DFT results

NaBe2As2 [I4/mmm] was studied in DFT-PBEsol, where its volume per atom equals 17.0 Å³/atom.

Within PET-MAD-S 1.6+D3(BJ) (machine-learned potential), rhombohedral TiSiC₂ [R3m, no. 160] (under biaxial strain of -1% in the (0001) plane) is found to have a total energy per atom referenced to zero strain of 3.238 meV/atom and an average of the two in-plane principal stresses (tension taken as positive) of -4.518 GPa.

Hᵢ in orthorhombic CsKS₃ [Cmc2₁, no. 36] was studied in the study of a defect (r2SCAN+rVV10, against HSE06's band edges), where its ΔH_f of the defect at E_F = E_VBM + E_g/2 in its most favorable growth limit equals 1.07 eV.

Within the Bethe-Salpeter equation (on r2SCAN's bands, from G0W0's gap), rhombohedral BaCaNH [R3m, no. 160] (gap: G0W0) is found to have a calculated energy of the lowest optically active exciton (with E_g from G0W0) of 2.47 eV.

A two-dimensional crystal of monoclinic HfZrS₂Se₂ [Cm, no. 8] (1-layer slab) was studied in r2SCAN+D3(BJ), where its cleavage energy equals 0.33 J m-2.

cubic Zr₃Os [Fm-3m, no. 225] was studied in DFT-PBE, where its lowest plasma frequency ω_p along any direction equals 6.37 eV, its free-carrier plasma frequency along the direction where it is highest equals 6.37 eV, its rms electron velocity at the Fermi level equals 4.76 10⁵ m/s, its ρ × λ equals 6.1 10⁻¹⁶ Ω m², its resistivity × electron MFP, best axis equals 6.1 10⁻¹⁶ Ω m² and its ρλ along the worst axis equals 6.1 10⁻¹⁶ Ω m².

Within DFT-r2SCAN, tetragonal LaPtAuSi₂ [I4mm, no. 107] is found to have a calculated density of 10.08 g/cm3, a decomposition energy (negative if stable) of 137 meV/atom, an E_coh of 5.34 eV/atom and a DOS at E_F of 0.45 per eV per atom.

berndtite (SnS₂) [P-3m1, no. 164] (under biaxial strain of -2% in the (0001) plane) was studied in PBE+D3(BJ), where its direction-averaged hole mass m_h (harmonic mean) equals 0.548 mₑ, its modulus of rigidity (Hill average) equals 23.83 GPa, its E_VRH equals 59.68 GPa, its second-order elastic constant C11 equals 143.9 GPa and its second-order elastic constant C12 equals 39.55 GPa.